Simulation summary

With PBEsol, we obtain for L10 NiFe (P4/mmm) a volume of the conventional unit cell (2 atoms) of 21.71 Å³.

Calculations on C6H5IN2 (P-1) with r2SCAN+D4 yield a volume of the conventional unit cell (Z = 2) of 376.0 Å³.

Calculations on Rh4NiPt3Ge4 (P-43m) with PET-OMat-S (machine-learned potential) yield a volume of the conventional unit cell (12 atoms) of 191.2 Å³.

With PET-OMat-S (machine-learned potential), we obtain for BaInAlGe2 (P3m1) a volume of the conventional unit cell (5 atoms) of 138.1 Å³ and a volume per atom of 27.61 Å³.

With r2SCAN, we obtain for Ir2CuPtAl4 (C222) a volume of the conventional unit cell (Z = 2) of 219.8 Å³.

Calculations on Ba2NBr (R3m) with r2SCAN+rVV10 yield a volume of the conventional unit cell (hexagonal axes, Z = 3) of 341.0 Å³ and a volume per atom of 28.42 Å³.

Calculations on BaMg2BiSb (P2/m) with r2SCAN yield a volume of the conventional unit cell (10 atoms) of 333.6 Å³ and a volume per atom of 33.36 Å³.

Calculations on V6O13 (C2/m) with AM05 yield a volume of the conventional unit cell (38 atoms) of 426.4 Å³ and a volume per atom of 11.22 Å³.